| Compound | Space group | System | Method | Remark | Binding energy of one added O atom [eV] | Volume that one added O atom takes up [Å³] |
|---|---|---|---|---|---|---|
| Nb2RuB2 | P4/mnc | O_i | r²SCAN | in a cell of 20 atoms | 1.40 | 5.6 |